First-principles data

crystal, method, work of separation [J/m²], shortest distance across [Å], interface dipole [eV]
cubic SrTe(100)/orthorhombic Ca₃VN₃(100), r²SCAN+rVV10, 0.720, 2.58, 1.23